First-principles data

GaAs grown in a hydrogen ambient (10^−1 bar, 580 °C, anion share 0.35) with Mg at a doping level of 10^16.85 cm⁻³ and given a post-growth anneal at 550 °C by HSE (33% exact exchange) with charged-cell correction -> acceptor level 0.0209 eV
MoTe2, doped with 10^20.35 cm⁻³ Nb, grown at 800 °C with anion share 0.6 and 10^−4 bar of hydrogen, annealed at 675 °C by HSE06 with charged-cell correction -> acceptor level 0.108 eV
crystal of CuScO2 with magnesium doping of 10^19.6 per cm³, thermally annealed at 350 °C following 350 °C growth at anion share 1 and copper share 1 under hydrogen at 10^−0.5 bar by VASP (PBEsol with hybrid band edges) (remark: hydrogen from H2 or its compound with the anion, whichever gives it the lower chemical potential) -> acceptor level 0.256 eV
solid solution of 40 mol% AlSb in GaSb, Ge-doped at a level of 10^20.05 cm⁻³, grown under hydrogen (10^−3 bar, 700 °C, anion share 0) and thermally annealed at 350 °C by HSE (33% exact exchange) with Kumagai-Oba correction -> acceptor level 0.0193 eV
4H-SiC crystal grown in hydrogen (10^−1 bar, 1550 °C, anion share 1) with Zn incorporated at 10^16.7 cm⁻³ by VASP (PBEsol) (remark: hydrogen from H2 or its compound with the anion, whichever gives it the lower chemical potential) -> acceptor level 0.367 eV, supersaturation 0.660 eV
ZnTe with 10^20 arsenic dopant atoms per cubic centimetre, synthesized at 1000 °C with the anion share set to 0.4 by HSE (33% exact exchange) with PBEsol spin-orbit shift -> acceptor level 0.0481 eV
GaSb with 10^20.6 zinc dopant atoms per cubic centimetre, synthesized at 700 °C with the anion share set to 0.73 by HSE (33% exact exchange) with PBEsol spin-orbit shift -> acceptor level 0.0106 eV
Ga2O3 grown in a hydrogen ambient (10^0 bar, 700 °C, anion share 1) with Mg at a doping level of 10^15.6 cm⁻³ and given a post-growth anneal at 700 °C by our DFT code (r2SCAN) (remark: hydrogen from H2 or its compound with the anion, whichever gives it the lower chemical potential) -> acceptor level 0.385 eV